* chromium difluoride (No. 14): BEEF-vdW Cr spin magnetic moment m$_s$ 3.13 μ_B [measured: ordered moment 3.96 μB (for Cr, 4.2 K)]